[r2SCAN+rVV10] Na1 Nb1 O8 V2 (P21/m): net moment = 0.00 μB/formula unit
[r²SCAN] Li3 O4 P1 (I-42m): net moment = 0.00 μB/formula unit
[r2SCAN+U] Fe1 O8 V3 (Amm2): net moment = 0.00 μB/formula unit
[r²SCAN] Fe1 La1 Mn1 S4 (P4/nbm): net moment = 0.00 μB/formula unit
[r²SCAN] Ge2 V1 Zr1 (Immm): net moment = 0.01 μB/formula unit
[r2SCAN+U] Mn2(SO4)3 (P21/c) (remark: the magnetic order is undecided): net moment = 8.00 μB/formula unit
[HSE06] NiB2SiO6 (R-3): net moment = 2.0 μB/formula unit
[vdW-DF3-opt2] Br8 Cd1 Sr3 (R-3m): net moment = 0.00 μB/formula unit
[r²SCAN] Co2 Cr2 Ga7 Rh2 (R-3m): net moment = 0.00 μB/formula unit
[PBEsol] Mo12 P7 Zr2 (P-6): net moment = 0.00 μB/formula unit
[r²SCAN] Ba4CuInBi4 (P-1): net moment = 0.00 μB/formula unit
[r²SCAN] skutterudite CeRu4As12: net moment = 0.00 μB/formula unit
[r2SCAN+U] F4 Ni1 Pd1 (P21/c): net moment = 0.00 μB/formula unit
[WC] Fe2 Ni1 Pd3 (C2/m) (remark: another spin order may be lower): net moment = 7.67 μB/formula unit
[r2SCAN+rVV10] Cd2 In1 Li1 S4 (Cm): net moment = 0.00 μB/formula unit
[r2SCAN+rVV10] I6 K2 Re1 (P21/c): net moment = 0.00 μB/formula unit
[r2SCAN+rVV10] Co4 Cu6 Ni1 Pd1 Ru2 (Amm2) (remark: another spin order may be lower): net moment = 8.73 μB/formula unit
[PBEsol] Mn1 Ni7 (P4/mmm): net moment = 2.84 μB/formula unit
[r²SCAN] Co4Ni5Zn (Cmmm): net moment = 10.23 μB/formula unit
[PBEsol] Fe1 Pd1 Sc1 Zr1 (I4/mmm): net moment = 0.14 μB/formula unit
[r²SCAN] Ag3 F1 O4 Se1 (P-43m): net moment = 0.00 μB/formula unit
[r²SCAN] Al1 Cr2 La1 O6 (R3) (remark: not the ground state): net moment = 6.0 μB/formula unit
[WC] L12 CrNi3: net moment = 2.26 μB/formula unit
[PBE] Fe1 Ni1 (Pm-3m): net moment = 3.48 μB/formula unit
[r²SCAN] Fe1 Ir9 Mn2 (P4/mmm): net moment = 0.00 μB/formula unit
[r2SCAN+rVV10] Ca2 Cu1 P3 Zn2 (P63/mmc): net moment = 0.00 μB/formula unit
[PBE+U] Ca2CoCrO5 (Cc): net moment = 0.00 μB/formula unit
[BEEF-vdW] Co1 Cu1 La2 O6 (R-3): net moment = 2.00 μB/formula unit
[r²SCAN] Al2 O3 (R-3): net moment = 0.00 μB/formula unit
[r²SCAN] Al4 Fe3 Mn2 (I4/mmm): net moment = 0.00 μB/formula unit
[r2SCAN+rVV10] Bi2 Nb3 S6 (P63/mcm): net moment = 0.00 μB/formula unit
[HISS] Al3 Fe1 Pd2 (P-3m1) (remark: not the ground state): net moment = 2.76 μB/formula unit